Computed values

formula  space group  functional  volume [Å³/atom]
Ag₁₂Zn₃In  P4/mmm, tetragonal  DFT-r2SCAN  16.9